Crystal  Symmetry  Functional  Volume [Å3/atom]
LaAu2In2  I4/mmm, No. 139  DFT (r2SCAN)  24.0